{"formula": "Ba-Au-Al compound Ba₂Au₂Al", "sg": "C2/m", "xc": "r2SCAN", "mean Bader charge (Ba) [e]": 1.19, "mean Bader charge (Au) [e]": -1.80, "mean Bader charge (Al) [e]": 1.22}
{"formula": "Sm-Rh compound SmRh₃", "sg": "P6₃/mmc", "xc": "r2SCAN", "formation energy [eV/atom]": -0.58}